DFT results

Crystal, Space group, Case, Method, Remark, Result
orthorhombic TeO2 (tellurium dioxide), Fdd2, Mn_Te defect, r2SCAN with HSE06 band edges, -, number of unpaired electrons (q = +3) 0.00; number of unpaired electrons (q = +2) 1; number of unpaired electrons (q = +1) 2; number of unpaired electrons (q = 0) 3; number of unpaired electrons (q = -1) 4; number of unpaired electrons (q = -2) 5
monoclinic S3 Sb1 Y1, P2_1/m, Sn_Sb defect, r2SCAN+rVV10 with HSE06 band edges, -, number of unpaired electrons (q = +1) 0.00; number of unpaired electrons (q = 0) 1; number of unpaired electrons (q = -1) 0.00
skutterudite cobalt triarsenide, -, O_As defect, r2SCAN with HSE06 band edges, further charges may be stable, number of unpaired electrons (q = 0) 1; number of unpaired electrons (q = -1) 2
rhombohedral ordered Ga1.5Al0.5O3, R-3, "Mg_Ga defect, site 6c at 0 0 0.18", r2SCAN with HSE06 band edges, -, number of unpaired electrons (q = +1) 0.00; number of unpaired electrons (q = 0) 1; number of unpaired electrons (q = -1) 0.00
triclinic F1 O3 Ta1 Zn1, P-1, W_Ta defect, r2SCAN with HSE06 band edges, -, number of unpaired electrons (q = +1) 0.00; number of unpaired electrons (q = 0) 1; number of unpaired electrons (q = -1) 2; number of unpaired electrons (q = -3) 0.00
orthorhombic O16 Sn7 Ti1, Immm, V_Ti defect, r2SCAN with HSE06 band edges, -, number of unpaired electrons (q = +4) 0.00; number of unpaired electrons (q = +2) 0.00; number of unpaired electrons (q = +1) 1; number of unpaired electrons (q = 0) 0.00; number of unpaired electrons (q = -3) 1; number of unpaired electrons (q = -4) 0.00
Ta2O3(TeO3)2, P21/c, "N on O's site, site 4e at 0.28 0.07 0.91", r2SCAN with HSE06 band edges, -, number of unpaired electrons (q = +3) 0.00; number of unpaired electrons (q = +2) 1; number of unpaired electrons (q = +1) 0.00; number of unpaired electrons (q = -1) 0.00
monoclinic Ga2 Ge2 O8 Sr1, P2_1/c, "Ge_Ga defect, site 4e at 0.07 0.69 0.05", r2SCAN with HSE06 band edges, -, number of unpaired electrons (q = +1) 0.00; number of unpaired electrons (q = 0) 1; number of unpaired electrons (q = -1) 0.00
trigonal In1 O3 Si1, P-31m, C_O defect, r2SCAN with HSE06 band edges, -, number of unpaired electrons (q = +4) 0.00; number of unpaired electrons (q = +2) 0.00; number of unpaired electrons (q = 0) 0.00; number of unpaired electrons (q = -1) 1; number of unpaired electrons (q = -2) 0.00
nordenskiöldine (CaSn(BO3)2), -, Al_Sn defect, r2SCAN with HSE06 band edges, further charges may be stable, number of unpaired electrons (q = 0) 1; number of unpaired electrons (q = -1) 0.00
Sr2GaSbO6, I4/m, Ga on Sr's site, r2SCAN with HSE06 band edges, further charges may be stable, number of unpaired electrons (q = +1) 0.00; number of unpaired electrons (q = 0) 1
rhombohedral B2 Mg1 O6 Sn1, R-3, V_B defect, r2SCAN with HSE06 band edges, -, number of unpaired electrons (q = +2) 1; number of unpaired electrons (q = +1) 0.00; number of unpaired electrons (q = 0) 1; number of unpaired electrons (q = -1) 2; number of unpaired electrons (q = -2) 1; number of unpaired electrons (q = -3) 0.00
rhombohedral ordered Ga0.25Al1.75O3, R-3, "F_O defect, site 18f at 0.0 0.16 0.25", r2SCAN with HSE06 band edges, further charges may be stable, number of unpaired electrons (q = +1) 0.00; number of unpaired electrons (q = 0) 1
alpha-spodumene (LiAlSi2O6), -, Mg_Al defect, r2SCAN with HSE06 band edges, further charges may be stable, number of unpaired electrons (q = 0) 1; number of unpaired electrons (q = -1) 0.00
orthorhombic P2 Sr2 Zn1, Cmc2_1, Cr_Zn defect, r2SCAN+rVV10 with HSE06 band edges, -, number of unpaired electrons (q = +2) 2; number of unpaired electrons (q = +1) 3; number of unpaired electrons (q = 0) 4; number of unpaired electrons (q = -1) 5
4H-zinc sulphide, P6_3mc, "V_Zn defect, site 2b at 1/3 2/3 0.25", r2SCAN with HSE06 band edges, further charges may be stable, number of unpaired electrons (q = +2) 0.00; number of unpaired electrons (q = -1) 1; number of unpaired electrons (q = -2) 0.00
orthorhombic As4 Ba2 Sr1, Fdd2, "Si_As defect, site 16b at 0.08 0 0.01", r2SCAN+rVV10 with HSE06 band edges, -, number of unpaired electrons (q = +1) 0.00; number of unpaired electrons (q = 0) 1; number of unpaired electrons (q = -1) 0.00
tetragonal K1 Na1 Nd1 O5 Ta1, P4/nmm, "N_O defect, site 2c at 0.25 0.25 0.97", r2SCAN with HSE06 band edges, -, number of unpaired electrons (q = +2) 1; number of unpaired electrons (q = +1) 0.00; number of unpaired electrons (q = 0) 1; number of unpaired electrons (q = -1) 0.00
pyrite-type MgTe2, Pa-3, I on Te's site, r2SCAN+rVV10 with HSE06 band edges, -, number of unpaired electrons (q = +1) 0.00; number of unpaired electrons (q = 0) 1; number of unpaired electrons (q = -1) 0.00
ZnSiSb2, I-42d, Zn on Si's site, r2SCAN+rVV10 with HSE06 band edges, further charges may be stable, number of unpaired electrons (q = 0) 0.00; number of unpaired electrons (q = -1) 1; number of unpaired electrons (q = -2) 0.00
tetragonal Ba2YTaO6 (barium yttrium tantalate), I4/m, "N_O defect, site 4e at 0 0 0.26", r2SCAN with HSE06 band edges, -, number of unpaired electrons (q = +3) 0.00; number of unpaired electrons (q = +2) 1; number of unpaired electrons (q = 0) 1; number of unpaired electrons (q = -1) 0.00
tetragonal Ag1 Al1 Mg2 Se4, I-42m, Mg_Al defect, r2SCAN+rVV10 with HSE06 band edges, further charges may be stable, number of unpaired electrons (q = 0) 1; number of unpaired electrons (q = -1) 0.00
wurtzite indium(III) phosphide, -, In_P defect, r2SCAN+rVV10 with HSE06 band edges, -, number of unpaired electrons (q = +2) 0.00; number of unpaired electrons (q = +1) 1; number of unpaired electrons (q = 0) 0.00; number of unpaired electrons (q = -1) 1; number of unpaired electrons (q = -2) 0.00
tetragonal Al2 Si1 Te1, I-42d, Ti_Al defect, r2SCAN+rVV10 with HSE06 band edges, -, number of unpaired electrons (q = +1) 0.00; number of unpaired electrons (q = 0) 1; number of unpaired electrons (q = -1) 2
tetragonal Ag2ZnSnS4 (silver zinc tin sulfide), I-4, N_S defect, r2SCAN with HSE06 band edges, -, number of unpaired electrons (q = 0) 1; number of unpaired electrons (q = -1) 0.00
ZnAl2O4 spinel, Fd-3m, Cl on O's site, r2SCAN with HSE06 band edges, further charges may be stable, number of unpaired electrons (q = +1) 0.00; number of unpaired electrons (q = 0) 1
rutile germania, P4_2/mnm, Al_Ge defect, r2SCAN with HSE06 band edges, further charges may be stable, number of unpaired electrons (q = 0) 1; number of unpaired electrons (q = -1) 0.00
CdZnTe2, P-4m2, V on Zn's site, r2SCAN+rVV10 with HSE06 band edges, -, number of unpaired electrons (q = +1) 2; number of unpaired electrons (q = 0) 3
orthorhombic As1 P1 Sn1 Zn1, I2_12_12_1, V_As defect, r2SCAN with HSE06 band edges, further charges may be stable, number of unpaired electrons (q = 0) 1; number of unpaired electrons (q = -1) 0.00
orthorhombic YScO3 (yttrium scandate), Ibca, "V_O defect, site 16f at 0.12 0.11 0.16", r2SCAN with HSE06 band edges, further charges may be stable, number of unpaired electrons (q = +2) 0.00; number of unpaired electrons (q = +1) 1; number of unpaired electrons (q = 0) 0.00; number of unpaired electrons (q = -1) 1; number of unpaired electrons (q = -2) 2
rhombohedral In6 O12 W1, R-3, V_W defect, r2SCAN with HSE06 band edges, -, number of unpaired electrons (q = +4) 2; number of unpaired electrons (q = +3) 1; number of unpaired electrons (q = 0) 0.00; number of unpaired electrons (q = -1) 1; number of unpaired electrons (q = -2) 0.00; number of unpaired electrons (q = -6) 0.00
monoclinic ordered Ga0.25Al0.75N, Cm, "V_Al defect, site 2a at 0.75 0 0.08", r2SCAN with HSE06 band edges, -, number of unpaired electrons (q = -2) 1; number of unpaired electrons (q = -3) 0.00